Computed values

We ran r2SCAN on bradleyite (Na₃Mg(CO₃)(PO₄)) and found that its shear modulus is 22.1 GPa, its Young's modulus is 60.0 GPa, its Poisson ratio is 0.36, its density is 2.77 g/cm³, its hydrostatic bulk modulus is 67.2 GPa and its universal anisotropy index is 9.4. When it is measured, the density is 2.734 g/cm³ (bradleyite).

When KAgTcBr6 [P-31c] is calculated with r2SCAN+rVV10 shifted to the HSE06 gap, the refractive index at 589 nm (across c) is 2.47 and the refractive index at 589 nm (along c) is 2.20.

When Cu₆AuZn₅ [Immm] is calculated with r2SCAN, the elastic constant (C44) is 92.1 GPa, the elastic constant (C55) is 30.0 GPa and the elastic constant (C66) is 90.5 GPa.

We ran r2SCAN+rVV10 on CuS₂O₅ [C2/c] and found that its vibrational free energy (50 K) is 79 meV/atom, its vibrational free energy (100 K) is 77 meV/atom, its vibrational free energy (200 K) is 66 meV/atom, its vibrational free energy (298 K) is 48 meV/atom, its vibrational free energy (600 K) is -40 meV/atom and its vibrational free energy (1000 K) is -210 meV/atom.

When YCrSe₃ [Pnma] is calculated with r2SCAN, the mean Bader basin volume (Y) is 15.4 Å³, the mean Bader basin volume (Cr) is 10.6 Å³ and the mean Bader basin volume (Se) is 27.2 Å³.

When MgV2O6 [C2/m] is calculated with B3LYP, the calculated band gap is 4.28 eV.

We ran r2SCAN on potassium metaborate [R3̄c] and found that its shear modulus is 15.5 GPa, its Young's modulus is 40.8 GPa, its Poisson ratio is 0.32, its density is 2.40 g/cm³, its hydrostatic bulk modulus is 33.3 GPa and its universal anisotropy index is 1.2. In the lab, it shows a density of 2.3 g/cm³ (298 K).

When Hf₄ZrN₆ [Cmcm] is calculated with r2SCAN, the shear modulus is 127 GPa and the Young's modulus is 325 GPa.

When lanthanum vanadate [P2₁/c] (T = 300 K) is calculated with r2SCAN, the median free path (heat carriers) is 11 nm, the median speed (heat carriers) is 2.2 km/s and the median lifetime (heat carriers) is 4.3 ps.

When Sn₃Te₄ [R3̄m] is calculated with Boltzmann equation in the hybrid HSE06+D3 (remark: without scattering by electrons; metallic, and in good metals electrons carry most of the heat; the lattice part leaves out scattering by electrons, so may be too high), the ratio of the best direction's lattice thermal conductivity to the worst's at 300 K by the Boltzmann equation in HSE06 is 2.14, the lattice thermal conductivity in its worst direction at 300 K by the Boltzmann equation in HSE06 is 1.18 W/(m K) and the mean lattice thermal conductivity at 300 K by the Boltzmann equation in HSE06 is 2.08 W/(m K).

When Ba₂TiSnO₆ [Fm3̄m] (pressurized to 3 GPa) is calculated with BLYP, the volume is 14.1 Å³/atom.

We ran LDA on ordered In₀.₂₅Ga₀.₅Al₀.₂₅Sb [Cm] and found that its volume is 29.3 Å³/atom.

We ran r2SCAN+U on Li2UCl5 [Pmmn] and found that its mean electron effective mass is 3.40 m_e.

When CsSbCl₄ [C2/m] is calculated with r2SCAN+rVV10, the bulk over shear modulus is 2.05, the longitudinal sound speed is 2.75 km/s, the transverse sound speed is 1.49 km/s, the mean sound speed is 1.67 km/s, the Debye temperature is 159 K and the minimum lattice thermal conductivity is 0.33 W/(m K).

When EuAg₅ [P6/mmm] is calculated with r2SCAN, the calculated band gap is 0.00 eV.

We ran r2SCAN+U on MgW₂O₆ [Pmn2₁] and found that its mean on site force constant (Mg) is 122 N/m, its mean on site force constant (W) is 535 N/m and its mean on site force constant (O) is 223 N/m.